Computed values

Ag3Cu4Al3 (space group P3m1)
functional: PET-MAD-S 1.6 (machine-learned potential)
volume of the conventional unit cell (10 atoms): 144.8 Å³
volume per atom: 14.48 Å³